First-principles data

RhNi6Fe [P-6m2, No. 187] | DFT (r2SCAN) | CIELAB lightness L*: 87 | a* (CIELAB colour): -1 | b* value: 2 | CIELAB chroma C*: 3
Al4CoLaSi2 [P4/mmm, No. 123] | DFT (r2SCAN) | CIELAB lightness L*: 78 | a* (CIELAB colour): -1 | b* value: 0.00 | CIELAB chroma C*: 1
Al3AuSr [I4mm, No. 107] | DFT (r2SCAN) | CIELAB lightness L*: 81 | a* (CIELAB colour): 0.00 | b* value: 4 | CIELAB chroma C*: 4
Cs3Ag2SrBr9 [P-3m1] | r²SCAN+rVV10 | CIELAB lightness L*: 36 | a* (CIELAB colour): 37 | b* value: 23 | CIELAB chroma C*: 44
InNi2Si [P63/mmc, No. 194] | DFT (r2SCAN) | CIELAB lightness L*: 78 | a* (CIELAB colour): 2 | b* value: 16 | CIELAB chroma C*: 16
RuCoSrSi2 [I-4m2, No. 119] | DFT (r2SCAN) | CIELAB lightness L*: 71 | a* (CIELAB colour): 2 | b* value: 3 | CIELAB chroma C*: 4
SrMgIn6 [P4/mmm] | DFT (r2SCAN) | CIELAB lightness L*: 87 | a* (CIELAB colour): 0.00 | b* value: 0.00 | CIELAB chroma C*: 0.00
CeNiSn [Pnma] | DFT (r2SCAN) | CIELAB lightness L*: 74 | a* (CIELAB colour): 2 | b* value: 3 | CIELAB chroma C*: 4
Sc4SiTe2Se [P2/m, No. 10] | DFT (r2SCAN) | CIELAB lightness L*: 66 | a* (CIELAB colour): 3 | b* value: 6 | CIELAB chroma C*: 7
In2Ti5C3 [R-3m, No. 166] | DFT (r2SCAN) | CIELAB lightness L*: 76 | a* (CIELAB colour): 1 | b* value: 2 | CIELAB chroma C*: 2
Ir4Ti3Mg [R-3m, No. 166] | DFT (r2SCAN) | CIELAB lightness L*: 76 | a* (CIELAB colour): 0.00 | b* value: -3 | CIELAB chroma C*: 3
Y2Pd3PtGa4 [P-4m2] | DFT (r2SCAN) | CIELAB lightness L*: 80 | a* (CIELAB colour): 4 | b* value: 12 | CIELAB chroma C*: 13
Zr2AuAl [Pmmm] | DFT (r2SCAN) | CIELAB lightness L*: 77 | a* (CIELAB colour): 2 | b* value: 4 | CIELAB chroma C*: 4
GaHfRu2 [Fm-3m, No. 225] | DFT (r2SCAN) | CIELAB lightness L*: 76 | a* (CIELAB colour): -10 | b* value: 14 | CIELAB chroma C*: 17
ZnIr2Y4 [R-3m, No. 166] | DFT (r2SCAN) | CIELAB lightness L*: 70 | a* (CIELAB colour): 4 | b* value: 5 | CIELAB chroma C*: 6
AgZrHf2 [P4/mmm, No. 123] | DFT (r2SCAN) | CIELAB lightness L*: 82 | a* (CIELAB colour): 0.00 | b* value: 5 | CIELAB chroma C*: 5
Ru5Zr4Mg [P4/mmm, No. 123] | DFT (r2SCAN) | CIELAB lightness L*: 74 | a* (CIELAB colour): 2 | b* value: -3 | CIELAB chroma C*: 4
SnInSc [Cmcm, No. 63] | DFT (r2SCAN) | CIELAB lightness L*: 81 | a* (CIELAB colour): 1 | b* value: 1 | CIELAB chroma C*: 2
NiCaAs2 [I-4m2, No. 119] | DFT (r2SCAN) | CIELAB lightness L*: 70 | a* (CIELAB colour): -3 | b* value: -2 | CIELAB chroma C*: 3
Ta4W5Mo4 [C2/m] | DFT (r2SCAN) | CIELAB lightness L*: 80 | a* (CIELAB colour): 1 | b* value: 3 | CIELAB chroma C*: 3
Ga2Pd3Ca [P6/mmm, No. 191] | DFT (r2SCAN) | CIELAB lightness L*: 85 | a* (CIELAB colour): -1 | b* value: 12 | CIELAB chroma C*: 12
SrNiZn2Ga [P4/mmm] | DFT (r2SCAN) | CIELAB lightness L*: 78 | a* (CIELAB colour): -1 | b* value: -6 | CIELAB chroma C*: 6
ordered Hf0.625Zr0.375 [Pmm2, No. 25] | DFT (r2SCAN) | CIELAB lightness L*: 82 | a* (CIELAB colour): -3 | b* value: 2 | CIELAB chroma C*: 4
Ta3TiCa4N8 [R-3m, No. 166] | DFT (r2SCAN) | CIELAB lightness L*: 54 | a* (CIELAB colour): 1 | b* value: -10 | CIELAB chroma C*: 10